Within HSEsol, MnFeSi(10-10) (P-62m, no. 189) (5.5 Å thick film) is found to have an electronic density of states near the Fermi level (within about 0.2 eV) of 0.246 states/eV per atom, a spin polarization P close to the Fermi level of 21.86 % and a maximum local spin moment of 3.809 μB. Within MS-PBEl, Ti2MoAl5 (Pmmm) is found to have an electronic density of states near the Fermi level (within about 0.2 eV) of 0.583 states/eV per atom. Nb3RuCN2 (Imm2, no. 44) was studied in DFT-PBEsol, where its electronic density of states near the Fermi level (within about 0.2 eV) equals 0.519 states/eV per atom. Within DFT (r2SCAN), Ti3Mo3CN2 (P31m) is found to have an electronic density of states near the Fermi level (within about 0.2 eV) of 0.390 states/eV per atom. C11b Cr2Al (under an applied pressure of 2 GPa) was studied in hybrid DFT (HSE06), where its electronic density of states near the Fermi level (within about 0.2 eV) equals 0.455 states/eV per atom and its mean magnitude of the group velocity on the Fermi surface equals 5.020 10⁵ m/s. Hf2TiSe4Te2 (C2/m, no. 12) was studied in rev-vdW-DF2, where its electronic density of states near the Fermi level (within about 0.2 eV) equals 0.289 states/eV per atom. Nb3MoRu2 (Cmmm, no. 65) was studied in LAK, where its electronic density of states near the Fermi level (within about 0.2 eV) equals 0.615 states/eV per atom. Within HSE12s, SrLaGa2(010) (P21/m, no. 11) (8.7 Å thick film) is found to have an electronic density of states near the Fermi level (within about 0.2 eV) of 0.762 states/eV per atom. NiAs-type NbS (starting prototype: NiAs) was studied in DFT (LDA), where its electronic density of states near the Fermi level (within about 0.2 eV) equals 0.640 states/eV per atom and its mean magnitude of the group velocity on the Fermi surface equals 5.267 10⁵ m/s. TiCuIn (P63/mmc, no. 194) was studied in hybrid DFT (HSE06), where its electronic density of states near the Fermi level (within about 0.2 eV) equals 0.615 states/eV per atom, its G_VRH equals 59.13 GPa, its E_VRH equals 151.1 GPa, its C11 equals 208.6 GPa, its C12 equals 90.43 GPa and its C13 equals 59.16 GPa. Within vdW-DF-cx, V5Mn4Cu (P4/mmm) is found to have an electronic density of states near the Fermi level (within about 0.2 eV) of 0.560 states/eV per atom. LaPdAu2 (R3m) was studied in optB88-vdW, where its electronic density of states near the Fermi level (within about 0.2 eV) equals 0.422 states/eV per atom and its mean magnitude of the group velocity on the Fermi surface equals 5.231 10⁵ m/s. CaZn3Al (I4mm, no. 107) (under an applied pressure of 2 GPa) was studied in PBEsol+D3(BJ), where its electronic density of states near the Fermi level (within about 0.2 eV) equals 0.410 states/eV per atom. Within AM05, Pt6AuMn (Fm-3m, no. 225) (remark: not the ground state; doubtful) is found to have an electronic density of states near the Fermi level (within about 0.2 eV) of 1.009 states/eV per atom. Within TASK, SnTe (P63/mmc, no. 194) (at the lattice parameters of PbTe) is found to have an electronic density of states near the Fermi level (within about 0.2 eV) of 0.039 states/eV per atom. Na2MoBr6 (R-3) (-4.5% uniaxial strain along [11-20], other dimensions held) was studied in SOGGA, where its electronic density of states near the Fermi level (within about 0.2 eV) equals 0.584 states/eV per atom, its spin polarization P close to the Fermi level equals 100 % and its maximum local spin moment equals 1.690 μB.